DFT results

MnCrVS4 (Cm, no. 8) by DFT-r2SCAN → elastic constant (C11) 130 GPa, elastic constant (C12) 45.1 GPa, elastic constant (C13) 43.4 GPa, elastic constant (C22) 130 GPa, elastic constant (C23) 48.7 GPa, elastic constant (C33) 155 GPa
MnIr6Al5 (Cmmm) by DFT-r2SCAN → elastic constant (C11) 430 GPa, elastic constant (C12) 138 GPa, elastic constant (C13) 170 GPa, elastic constant (C22) 432 GPa, elastic constant (C23) 167 GPa, elastic constant (C33) 399 GPa